DFT results

| Compound | Space group | System | Method | Result |
|---|---|---|---|---|
| Li2Ni4As3P | Amm2, #38 | - | PET-OMat-S (machine-learned potential) | bulk modulus 90 GPa |
| CaY2Te3 | P-3m1, #164 | (11-20) surface, 10.9 Å film | SevenNet-0 (machine-learned potential) | surface energy 0.4 J/m2 |
| Ca2TiPt3Si4 | P-4m2 | - | r2SCAN meta-GGA | nearest neighbours (Pt–Si) 2.42 Å; nearest neighbours (Ti–Si) 2.54 Å; nearest neighbours (Ca–Si) 3.13 Å |
| ScMn3Ge2 | P6_3/mmc, #194 | - | r2SCAN + spin-orbit coupling | magnetic hardness parameter 2.55; bound on the energy product 22 kJ/m³; spin magnetisation 0.33 T |
| BaCu(PO4)F | P2_12_12_1, #19 | - | r2SCAN meta-GGA | energy of formation -2.6 eV/atom |
| CaIr2GaSi | P4/nmm | - | r2SCAN meta-GGA | bulk modulus 157 GPa |
| MgZnGe2As4 | I-4, #82 | - | r2SCAN+SOC | volume 24 Å³/atom |
| C10H12ClCuNO4 | P-1 | - | r2SCAN+rVV10 | electrons per atom (filled shells, N 2p) 3.6; band centre from the valence band top (filled shells, N 2p) -4.79 eV; electrons per atom (filled shells, H 1s) 0.6; band centre from the valence band top (filled shells, H 1s) -5.79 eV; electrons per atom (filled shells, Cu 3d) 9.3; band centre from the valence band top (filled shells, Cu 3d) -2.14 eV |